Computed values

Sc5TaN6 (C2/m) by GGA-PBEsol → mean atomic volume 11 Å^3/atom
CuMnSnS4 (Imma) by r²SCAN → average partial charge on copper by Bader partitioning 0.62 e, average partial charge on manganese by Bader partitioning 1.33 e, average partial charge on tin by Bader partitioning 1.68 e, average partial charge on sulfur by Bader partitioning -0.91 e